Computed values

Crystal & Space group & System & Method & Magnetic moment [μB per atom] & experiment \\
\hline
hexagonal Mn₃Ge & P6₃/mmc & biaxial ε_∥ = +2.4%, (112̄0) plane & HSE06 & 3.2 & unstrained Mn3Ge (D0_22, I4/mmm): saturation moment per atom = 0.23 μB (298 K, composition Mn3.4Ge) \\
AlVO4 & C2/m & - & r2SCAN & 0.0 & - \\
MnPbH₂Cl₈ & C2/m & - & r2SCAN+U+rVV10 & 0.0 & - \\
Ir₅FeNb₂ & Amm2 & - & r2SCAN & 0.0 & - \\
Pt₂CoMo & P4/mmm & - & MS1 & 0.7 & - \\
Al₂GaFe₃ & Pmmm & - & r2SCAN & 0.0 & - \\
Pd₂NiO₅ & Cc & - & r2SCAN+U & 0.0 & - \\
CaPd3Ti4O12 & I23 & - & r2SCAN & 0.0 & - \\
Cr₄AlCuSe₈ & F4̄3m & - & r2SCAN & 0.9 & - \\
AlPdCaBa & R3m & - & r2SCAN+rVV10 & 0.2 & - \\
UNaS₃ & P2₁/m & - & r2SCAN+rVV10 & 0.0 & - \\
FeBi2 & I4/mcm & spins up-up-down-down & OFR2 & 0.0 & - \\
L11 PtCu & R-3m & - & r2SCAN & 0.0 & - \\
PuPbTl₂S₄ & P2/m & - & r2SCAN+rVV10 & 0.0 & - \\
NiCe & Cmcm & - & r2SCAN & 0.4 & - \\
CuSb & P3̄m1 & - & r2SCAN & 0.0 & - \\
CaSr₂Ba₈ & C2/m & - & r2SCAN & 0.0 & - \\
Hf₇Ba₂O₁₆ & R3̄ & - & r2SCAN & 0.0 & - \\
Ir5Co & C2/m & spins parallel & BLYP & 0.3 & - \\
Al₃CoMn₂ & P4/mmm & - & PBEsol & 0.8 & - \\
Mn₃AcRa₄O₁₂ & R3̄m & - & r2SCAN+U & 0.4 & - \\
Th₂Zn₆Lu₂O₆S₇ & P3m1 & - & r2SCAN & 0.0 & - \\
Sr3MnSn2O9 & P-3m1 & - & r2SCAN+U & 0.0 & - \\
Al₃Co (101̄0) surface & P3̄m1 & 14.6 Å thick film & BLYP & 0.1 & - \\